Simulation summary

With DFT (PBE), we obtain for Y2ScAlO6 in P4/mmm a calculated smallest direct gap of 2.628 eV. Calculations on B1 zinc monoxide with GW (G0W0@LDA) yield a calculated smallest direct gap of 3.784 eV. In experiments on ZnO (wurtzite, P63mc), the band gap is 3.2 eV. Calculations on ordered SrHf0.5Zr0.5O3 in P4/mmm (in the unit cell of Ba2HfZrO6) with HSE06@PBE yield a calculated smallest direct gap of 5.653 eV. Calculations on CsK2P in Fm-3m with PBE0@PBE yield a calculated smallest direct gap of 2.525 eV. Calculations on Al3SbAs2 in P3m1 with PBE0 yield a calculated smallest direct gap of 2.008 eV. Calculations on ScAlN2 in P4/mmm (+1.6% biaxial strain in the (110) plane, other dimensions held) with HSE03 yield a calculated smallest direct gap of 1.651 eV. With DFT (PBEsol), we obtain for AlB2N2P in I-4m2 a calculated smallest direct gap of 1.103 eV. Calculations on a (11-20)-oriented ordered Cd0.5Zn0.5S surface in R3m (7.9 Å slab) with DFT (PBEsol) yield a calculated smallest direct gap of 1.987 eV. Calculations on ordered Mg0.5Hg0.5S in P-4m2 (in the unit cell of CdHgS2) with HSE06@PBE yield a calculated smallest direct gap of 1.966 eV. With HSE03, we obtain for hexagonal tungsten silicide in P6422 a calculated smallest direct gap of 1.024 eV. Calculations on zinc blende boron monoarsenide (under biaxial strain of +1.2% in the (110) plane) with PBE0@PBE yield a calculated smallest direct gap of 4.473 eV. As measured, unstrained BAs (F-43m) has a smallest direct gap of 4.12 eV (298 K, ellipsometry). Calculations on 3C-carborundum in F-43m (uniaxial strain ε = -1.2% along [110]) with DFT (PBE) yield a calculated smallest direct gap of 4.439 eV. When unstrained SiC (cubic, F-43m) is measured, the smallest direct gap is 6.0 eV (300 K). With revTPSS, we obtain for ordered CaBr1.5Cl0.5 in Pm (uniaxial strain ε = -1.2% along [001]) a calculated smallest direct gap of 4.859 eV. With B3PW91, we obtain for zinc monoselenide (ZnSe) (external pressure of 2 GPa) a calculated smallest direct gap of 2.687 eV. Experimentally, ZnSe (F-43m) at ambient pressure has a band gap of 2.69 eV (direct). Calculations on cubic dilithium sulfide (+4.5% [110]/[001] shear strain) with HSE06 hybrid DFT yield a calculated smallest direct gap of 5.331 eV. Calculations on zinc-blende ZnS in F-43m with HSE06 hybrid DFT yield a calculated smallest direct gap of 3.478 eV. As measured, it has a band gap of 3.68 eV (cubic, 298 K).